Task: estimate the DFT-r2SCAN result for Ba3Gd2O7 (space group I4/mmm).
Answer: sunlight absorbed by an opaque piece 59 %, daylight through a 10 nm film 94 %, width of hyperbolic range 0.41 eV and mean interband ε2 from 800 to 2500 nm 9.8

Q: What does DFT-r2SCAN give for La2Rh2Au3 (space group C2/m)?
A: The bulk modulus is 104 GPa.

Task: estimate the RPA@PBEsol result for VRhTe (space group F-43m) (remark: doubtful: it includes the strain energy of another functional's geometry).
Answer: formation energy -0.21 eV/atom

Task: estimate the DFT-PBEsol result for ZrTiMoPd (space group F-43m) (on the lattice of ZrTiMoCu).
Answer: resistivity at 300 K 11.6 μΩ cm

Q: What does r2SCAN+rVV10 with HSE06 band edges give for a P dopant on a S site (PS) in Rb2S2 (space group P-62m) (site 4h at 1/3 2/3 0.18)?
A: The transition level above valence band (+1/0) is 0.10 eV, the transition level below conduction band (+1/0) is 2.57 eV, the transition level above valence band (0/-1) is 1.81 eV and the transition level below conduction band (0/-1) is 0.87 eV.

Task: estimate the DFT-r2SCAN result for Ca2Ir2AlSn3 (space group Cm).
Answer: resistivity times mean free path along worst axis 22.5 ×10⁻¹⁶ Ω m²

Q: What does DFT-r2SCAN give for the Sr12PbBi5PtSc5O36 (100) surface (space group P1) (remark: may be polar)?
A: The surface energy is 1.21 J/m2.

Task: estimate the r2SCAN+rVV10 result for the Hg3ZnS4 (110) surface (space group P-43m) (terminated by half a layer of Hg over S).
Answer: filled surface states above valence top 0.34 eV and tensile surface stress averaged over directions 0.2 N/m

Task: estimate the SCAN result for HgAl4As4Se (space group R3m) (on the lattice of HgGa4As4Se).
Answer: electron effective mass 0.12 m_e

Q: What does r2SCAN with HSE06 band edges give for a Si dopant on a Sb site (SiSb) in Sr2YSbO6 (space group P2_1/c) (remark: further charges may be stable)?
A: The emission width at 300 K (electron capture at charge 0) is 0.73 eV.

Task: estimate the DFT-r2SCAN result for TaNbC (space group C2/m).
Answer: field gradient Vzz (Ta) -7.99 ×10²¹ V/m², field gradient's asymmetry (Ta) 0.10, quadrupole coupling size (Ta) 612 MHz, highest NQR line (Ta) 131 MHz, field gradient Vzz (Nb) -3.10 ×10²¹ V/m² and field gradient's asymmetry (Nb) 0.16

Q: What does DFT-HSE06 give for MgCr2Se4 (space group C2/m)?
A: The calculated least direct gap is 1.59 eV.

Q: What does DFT-r2SCAN give for Hf3MoFe8 (space group R3m)?
A: The states at Fermi level with spin-orbit coupling is 0.57 per eV per atom.

Task: estimate the r2SCAN with HSE06 band edges result for a F dopant on an O site (FO) in carlfriesite (CaTe3O8) (site 8f at 0.1 0.24 0.12).
Answer: transition level above valence band (+1/-1) 2.28 eV and transition level below conduction band (+1/-1) 1.42 eV

Q: What does DFT-r2SCAN give for Lu3NiGa5 (space group P-62m)?
A: The reflectance (450 nm) is 52 %, the reflectance (550 nm) is 56 %, the reflectance (633 nm) is 56 % and the reflectance (650 nm) is 57 %.

Q: What does DFT-r2SCAN give for Sn3O4 (space group Pbam) (at 600 K)?
A: The median speed (heat carriers along the best direction) is 2.3 km/s and the median lifetime (heat carriers along the best direction) is 4.2 ps.

Q: What does HSE06+BSE give for Al2S3 (space group Imm2)?
A: The binding energy of the lowest direct exciton is 0.375 eV and the refractive index at 589 nm with excitons is 2.336.

Q: What does DFT-r2SCAN give for Sr2Rh4AgSb3 (space group P-4m2)?
A: The bulk modulus is 104 GPa.

Task: estimate the DFT-HSE06 result for F on O's site next to La on Hf's site in HfSiO4 (space group I41/amd) (remark: the host may rearrange around F_O–La_Hf(-2); the host may rearrange around F_O(-1)).
Answer: binding energy (positive if they attract) (F_O(-1) + La_Hf(-1) → F_O–La_Hf(-2)) -0.03 eV

Q: What does DFT-HSE06 give for Mg3MoN4 (space group Pmn2_1)?
A: The electronic permittivity is 4.73, the refractive index is 2.17, the birefringence is 0.077, the reflectance below the gap is 0.137 and the electronic polarisability is 13.5 Å³ per formula unit.

Task: estimate the DFT-r2SCAN result for HfCo5 (space group P6/mmm).
Answer: absorption of a small sphere in water (400 to 700 nm) 13 μm²/μm³ and absorption of a small sphere in water (700 to 1350 nm) 4.3 μm²/μm³

Q: What does DFT-r2SCAN give for Li2B12H12 (space group P2_1/c)?
A: The electrons per atom (filled shells, B 2p) is 2.5, the band centre from the valence band top (filled shells, B 2p) is -2.33 eV, the electrons per atom (filled shells, H 1s) is 1.0 and the band centre from the valence band top (filled shells, H 1s) is -2.51 eV.

Task: estimate the r2SCAN + spin-orbit coupling result for NaSr2TcH6 (space group Fm-3m).
Answer: valence spin splitting 0.00 meV, valence spin splitting coefficient α 0.00 eV Å, conduction spin splitting 0.00 meV and conduction spin splitting coefficient α 0.00 eV Å

Q: What does rVV10 give for AlB2-type ScB2 (space group P6/mmm) (-1.5% uniaxial strain along [0001])?
A: The lowest optical phonon at the zone centre (negative if imaginary) is 422.5 cm⁻¹.

Q: What does r2SCAN+rVV10 with HSE06 band edges give for an I vacancy (VI) in ReI3 (space group P2_1/m) (site 4f at 0.15 0.59 0.98, in equilibrium with the phases into which the crystal would decompose) (remark: further charges may be stable)?
A: The formation energy with Fermi level in mid gap is 1.55 eV.

Task: estimate the r2SCAN with HSE06 band edges result for a Mg dopant on a La site (MgLa) in La3GaO6 (space group Cmc2_1) (site 8b at 0.19 0.39 0.04, in the growth that favours it most) (remark: further charges may be stable).
Answer: formation energy with Fermi level at valence band top (charge +1) 0.82 eV, formation energy with Fermi level at valence band top (charge 0) 2.44 eV and formation energy with Fermi level at valence band top (charge -1) 3.66 eV

Task: estimate the DFT-r2SCAN result for Al2Se5 (space group I4/m) (-2% uniaxial strain along [100]).
Answer: static dielectric constant 22.1

Q: What does r2SCAN+rVV10 give for a film of cubic HfC(100) on zinc-blende ZnTe(110) (remark: this method failed a lab check: work of separation)?
A: The work of separation is 0.61 J/m².

Q: What does r2SCAN+rVV10 give for C4H10N2O10Zn (space group C2/c)?
A: The quadrupole coupling size (Zn) is 8.88 MHz and the highest NQR line (Zn) is 2.36 MHz.

Task: estimate the DFT-r2SCAN result for CaAu2InGa (space group P4/nmm).
Answer: unscreened plasma energy of free electrons 5.43 eV, least unscreened plasma energy over polarisations 2.95 eV, lowest plasmon 10.51 eV, plasmonic quality −ε1/ε2 at 633 nm 1.0, sunlight absorbed by an opaque piece 27 % and daylight through a 10 nm film 33 %

Task: estimate the DFT-r2SCAN result for Y3CuP3 (space group P6_3/mmc).
Answer: formation energy -1.57 eV/atom

Q: What does r2SCAN+rVV10 give for C12H8N6O2S (space group C2/c)?
A: The quadrupole coupling size (S) is 13.0 MHz and the highest NQR line (S) is 6.82 MHz.